{"formula": "ilmenite O3SnTi", "case": "interstitial tin", "xc": "r2SCAN+rVV10 with HSE06 band edges", "remark": "further charges may be stable", "PL FWHM (300 K, hole capture, initial charge +1) [eV]": 0.55}
{"formula": "Sc2MgCo2", "sg": "P4/m", "xc": "r2SCAN", "μ_0M [T]": 0.14, "spin polarization at E_F [%]": 34}
{"formula": "trigonal lithium strontium copper chloride (LiSrCuCl6)", "sg": "P312, No. 149", "xc": "r2SCAN+D4", "total magnetic moment per atom [μB per atom]": 0.2}
{"formula": "monoclinic AsPSb2", "sg": "Cm, No. 8", "xc": "r2SCAN+rVV10", "main component V_zz of the EFG tensor at As [×10²¹ V/m²]": -8.66, "EFG asymmetry parameter η at the As site": 0.21, "As NQCC (absolute value) [MHz]": 65.2, "As NQR frequency ν_NQR (highest line) [MHz]": 32.8, "main component V_zz of the EFG tensor at P [×10²¹ V/m²]": -5.22, "EFG asymmetry parameter η at the P site": 0.04}